First-principles data

Within DFT-PBEsol, rhombohedral AuInO$_2$ (space group No. 166) is found to have a volume per atom of 14.7 Å3/atom.